Simulation summary

Formula, Symmetry, Functional, Result
Co5Al6, P-3m1, r²SCAN, unit cell volume (11 atoms) 135.0 Å³
monoclinic manganese tantalum sulfide MnTa2S6, "C2/m, No. 12", r2SCAN+D3(BJ), unit cell volume 345.8 Å³; number of atoms in the cell 18; volume per atom 19.21 Å³
triclinic Ag2Hg2GeO5, "P1, No. 1", r2SCAN+rVV10, unit cell volume 151.4 Å³; number of formula units Z 1; volume per atom 15.14 Å³
C11H12N2O4S, P-1, r2SCAN+rVV10, unit cell volume (60 atoms) 542.4 Å³